Computed values

Crystal	Space group	Functional	Remark	Result
niobium vanadium carbide NbVC₂	R3̄m	PBE	-	unit-cell volume (hexagonal axes) 122.1 Å³; number of formula units Z 3
NiPS3	C2/m	PBE+D3(BJ)	not the ground state	unit-cell volume 353.8 Å³; number of atoms in the cell 20; volume per atom 17.69 Å³
Zr₃InCN	P3̄m1	r²SCAN	-	unit-cell volume 193.7 Å³; number of atoms in the cell 12
YCuOTe	P4/nmm	SevenNet-0 (machine-learned potential)	-	unit-cell volume (Z = 2) 151.8 Å³